Formula	Symmetry	System	Method	E_vac − E_VBM [eV]
InAlN2	Pna21	(010) surface, 10.0 Å film	HSEsol	6.22
rhombohedral YRbO₂(10-11) surface	R-3m, no. 166	half a layer of Rb termination above O, from the bulk band edges	DFT-r2SCAN	3.11
tetragonal TiZrO₄(1 1 0) surface	I4₁md, no. 109	9.4 Å film	HSEsol	8.53
rhombohedral MnSiF₆(01-12) surface	R-3, no. 148	F termination above 2 F, from the bulk band edges	r2SCAN+U	8.44
rhombohedral LuKO₂(10-14) surface	R-3m, no. 166	-	DFT-r2SCAN	3.83
orthorhombic CuBaTe₂O₇(0 1 0) surface	Ama2, no. 40	Ba termination above 2 O, from the bulk band edges	DFT-r2SCAN	4.52
rhombohedral Nb₇TaLi₈O₂₄(10-10) surface	R3, no. 146	4 O termination above Li₄Nb₄O₄, from the bulk band edges	DFT-r2SCAN	7.72
orthorhombic AlAgO₂(1 0 0) surface	Pna2₁, no. 33	10.7 Å film	DFT (LDA)	5.68